At the r2SCAN level, Pa2U (P63mc) shows a magnetic moment of 0.00 μB/formula unit.
At the r²SCAN+rVV10 level, Rb2Zn3SiAs4 (Ibam) shows a net magnetic moment of 0.00 μB/formula unit.
According to r2SCAN, LaYO2 (C2/m) (remark: the magnetic order is undecided) has a total spin moment of 0.45 μB/formula unit.
According to r²SCAN+rVV10, Cu3PSe2S2 (Pmn21) has a total magnetic moment per formula unit of 0.00 μB.
At the r²SCAN+rVV10 level, Cs3Ca2Cl7 (I4/mmm) shows a total magnetic moment per formula unit of 0.00 μB.
At the r2SCAN level, CaCuN (Pmmm) shows a magnetic moment of 0.00 μB/formula unit.
At the r2SCAN level, Er3RhB4 (Pmmm) (remark: 4f moments left out) shows a net magnetic moment of 0.00 μB per formula unit.
At the r²SCAN+rVV10 level, Na2S (P63/mmc) shows a net magnetic moment of 0.00 μB per formula unit.
According to HSE06, HfZrCo2Au2Zn2 (P-4m2) (remark: another spin order may be lower) has a total magnetic moment per formula unit of 3.76 μB.
At the r2SCAN level, YFe5Ge (P4/nmm) (remark: the magnetic order is undecided) shows a net moment per formula unit of 13.19 μB.
According to r2SCAN, VFe2Ir5 (Fmm2) has a magnetic moment per formula unit of 0.00 μB.
According to B3LYP, MnBr2 (P-3m1) (remark: it relaxed far from the starting structure; in its own antiferromagnetic order) has a total magnetic moment of 0.00 μB per formula unit.
At the PBE level, InFeO3 (Pm-3m) (remark: another spin order may be lower) shows a total spin moment per formula unit of 2.95 μB.
At the r2SCAN level, NaCuMnTe2 (Fdd2) shows a net magnetic moment of 0.00 μB per formula unit.
At the r2SCAN level, BiBAsO3(BO3) (P213) shows a net magnetic moment of 0.00 μB per formula unit.
At the r2SCAN level, Sr2RhO3 (Immm) shows a net magnetic moment of 0.00 μB per formula unit.